DFT results

RbCu3SSe (P3m1) | hybrid DFT (HSE06) | frequency of the lowest Γ-point optical mode (negative values denote imaginary frequencies): 57.13 cm-1
monoclinic Ga2Se3(010)/cubic CeO2(110) | r2SCAN+rVV10 | separation work: 1.27 J m-2 | minimum atom–atom distance between film and substrate: 1.87 Å | interface dipole potential step ΔV: 2.12 eV
BaNi2Cu3 (Cmcm) | DFT (r2SCAN) | magnetic moment per atom: 0.00 Bohr magnetons per atom
CaCu2O4 (Pmna) | DFT (r2SCAN) | low-frequency dielectric constant: 9.9
V2FeCo (P4/mmm) | DFT (r2SCAN) | m(V): 0.78 Bohr magnetons | m(Fe): -2.05 Bohr magnetons | m(Co): 1.45 Bohr magnetons
Ba3Ag4Au2 (C2/m), (010) surface plane, terminated by Ba3Ag4Au2 over Ba3Ag4Au2 | DFT (r2SCAN) | surface energy per unit area: 0.68 J m-2
Ti4Nb3Sn (P4/mmm) | DFT (r2SCAN) | bulk modulus K: 125 GPa
rhodium(III) sulfide (R-3c) | r2SCAN + spin-orbit coupling | valence-band spin splitting: 0.00 meV | valence-band spin-splitting strength αv: 0.00 eV Å | conduction band spin-splitting energy: 0.00 meV | spin-splitting parameter α of the conduction band: 0.00 eV Å
SiO2(001) (P4_12_12)/cubic SnTe(100) | r2SCAN+rVV10 | minimum atom–atom distance between film and substrate: 2.08 Å
tetragonal MnGa(101)/orthorhombic CrB(010) | r2SCAN+rVV10 | minimum atom–atom distance between film and substrate: 2.44 Å | contact potential across the interface: 0.437 eV
Mo2Si3C5 (R3m), -1.5% uniaxial strain along [0001], other dimensions held | DFT (PBEsol) | frequency of the lowest Γ-point optical mode (negative values denote imaginary frequencies): 69.26 cm-1
K2Ga2As3 (P21/c) | AM05 | CBM effective mass: 0.16 m_e
Ca2MnPuO6 (R-3) | r2SCAN+U | shortest Mn–O bond length: 1.93 Å | shortest Pu–O bond length: 2.20 Å | shortest Ca–O bond length: 2.34 Å
interface of In0.6875Al0.3125P with GaAs on a (001) GaAs substrate | HSE06 + spin-orbit coupling | conduction band lineup (GaAs measured from In0.6875Al0.3125P): -0.296 eV | valence band lineup (In0.6875Al0.3125P measured from GaAs): -0.536 eV | calculated band gap Eg of In0.6875Al0.3125P: 2.137 eV | calculated band gap Eg of GaAs: 1.304 eV
Sc5Ge2As (I4/mcm) | DFT (r2SCAN) | volume per atom: 20.0 Å^3/atom
AgHg2I5 (P1), neutral I vacancy (site 4 of 5), 32-atom cell | MS0 | calculated widest gap in the density of states around EF: 0.595 eV | calculated HOMO-LUMO energy gap ΔEHL: 0.000 eV
YMoF6 (R-3) | hybrid DFT (HSE06) | calculated bandgap energy: 4.63 eV
Sc4Ti2Ge3C3 (C2/c) | DFT (r2SCAN) | resistivity–mean free path product along the worst axis: 133 ×10⁻¹⁶ Ω m²
hexagonal Gd2O3 (P-3m1), -2.4% biaxial strain in the (10-10) plane | HISS | frequency of the lowest Γ-point optical mode (negative values denote imaginary frequencies): 111.7 cm-1
MnFe3Al4 (P4/mmm) | DFT (r2SCAN) | shortest Fe–Al bond length: 2.63 Å | shortest Mn–Mn bond length: 2.65 Å
TiCo2B4 (Immm), (011) surface plane, terminated by Ti over Co | DFT (r2SCAN) | workfunction: 3.54 eV
ScInN2 (R-3m), at 2 GPa | PET-MAD-S 1.6 (machine-learned potential) | average lattice thermal conductivity at 300 K: 17.19 W m⁻¹ K⁻¹ | κph(300 K) perpendicular to the c axis: 18.76 W m⁻¹ K⁻¹ | c-axis lattice thermal conductivity at 300 K: 14.05 W m⁻¹ K⁻¹ | directionally averaged lattice thermal conductivity at 300 K without isotope scattering: 17.21 W m⁻¹ K⁻¹
HgZn3S2Se2 (Pm), +1% uniaxial strain along [100] | MACE-MPA-0 (machine-learned potential) | total energy per atom referenced to zero strain: 0.682 meV per atom | uniaxial stress (+ tensile, − compressive): 0.928 GPa
Fe2NiPb (F-43m) | PET-OMat-S (machine-learned potential) | frequency of the lowest Γ-point optical mode (negative values denote imaginary frequencies): 147.3 cm-1
NbCu4 (I4/m) | PET-OMat-S (machine-learned potential) | frequency of the lowest Γ-point optical mode (negative values denote imaginary frequencies): 121.7 cm-1
half-Heusler TaRuSb(110) deposited on tetragonal Ba2ZrO4(001) | r2SCAN+rVV10 with HSE06 band edges | valence band lineup (TaRuSb measured from Ba2ZrO4): 4.27 eV | conduction band lineup (TaRuSb measured from Ba2ZrO4): 0.903 eV
Cu3B6O12·H2O (Fdd2) | r2SCAN+U | Bader volume averaged over Cu sites: 10.4 Å³ | Bader volume averaged over H sites: 2.1 Å³ | Bader volume averaged over B sites: 1.1 Å³ | Bader volume averaged over O sites: 11.3 Å³
CaMnTeO6 (P312), at 300 K | r2SCAN+U | median group velocity of heat-carrying phonons along the direction of lowest thermal conductivity: 1.8 km/s | median relaxation time of heat-carrying phonons along the lowest-κ direction: 14 ps
lanthanum oxycarbonate (C2/c) | DFT (r2SCAN) | calculated Eg^dir: 4.35 eV
amorphous Sn22.5Al7.7Mg6.6O63.2 | r2SCAN+rVV10 (remark: a learned potential made the glass) | density: 5.599 g/cm^3 | modulus of elasticity: 139.985 GPa | average cation CN: 5.471 | average distance between bonded atoms: 2.017 Å | E_form: -2.186 eV per atom
KFeTeO6 (P312) | r2SCAN+U | K/G: 1.92 | longitudinal acoustic velocity: 4.92 km/s | transverse elastic wave velocity vt: 2.73 km/s | average sound velocity: 3.04 km/s | θ_Debye: 369 K | κ_min: 0.96 W m⁻¹ K⁻¹
BiInSe2 (R3m) | DFT (r2SCAN) | volume per atom: 30.3 Å^3/atom